With HSE06, we obtain for Ga3B2As5 in No. 44 a cell volume V of 374.5 Å³, a number of atoms in the cell of 20 and a volume per atom of 18.72 Å³. With SevenNet-0 (machine-learned potential), we obtain for Cu3S2Se in No. 160 a unit cell volume (hexagonal axes, Z = 3) of 336.0 Å³. Calculations on Au4Mg2Pr in No. 139 with r²SCAN+rVV10 yield a unit cell volume (Z = 2) of 275.7 Å³. With r2SCAN, we obtain for Hf2WN3 in Immm a unit cell volume of 133.3 Å³, a number of formula units Z of 2 and a volume per atom of 11.11 Å³. With OFR2, we obtain for IrFe5Si2 in No. 115 a unit cell volume (Z = 1) of 90.56 Å³. Calculations on Zn6As3Br2Cl in No. 24 with r2SCAN yield a volume of the unit cell of 1171 Å³ and a number of formula units Z of 4. With rev-vdW-DF2, we obtain for orthorhombic α-CuSCN a unit-cell volume (Z = 8) of 519.0 Å³. With MACE-MPA-0 (machine-learned potential), we obtain for Ti4MnAg3 in P4/mmm a unit cell volume (Z = 1) of 130.9 Å³. With WC, we obtain for Cs2AgRhH6 in P-3m1 a unit-cell volume of 173.1 Å³, a number of formula units Z of 1 and a volume per atom of 17.31 Å³. Calculations on Hf3ZrNi4Ga2Sb2 in C2 with SevenNet-l3i5 (machine-learned potential) yield a cell volume (24 atoms) of 441.9 Å³. With optB88-vdW, we obtain for wurtzite-derived Zn2PN3 a cell volume of 256.3 Å³ and a number of formula units Z of 4. With PBE, we obtain for Pb6Ge4Te5S5 in Cm a cell volume V of 1131 Å³ and a number of formula units Z of 2. With revPBE0, we obtain for SnPb4SeTe4 in C2/m a unit cell volume (Z = 2) of 673.5 Å³. Calculations on NbTa5S6 in No. 162 with LDA yield a volume of the unit cell (Z = 1) of 176.1 Å³. With rigid-ion Morse (force field), we obtain for Ge3SiO8 in No. 65 a unit cell volume of 219.4 Å³, a number of formula units Z of 2 and a volume per atom of 9.140 Å³. With r2SCAN, we obtain for Ni8LaBa2CsP8 in No. 129 a unit cell volume (40 atoms) of 738.0 Å³.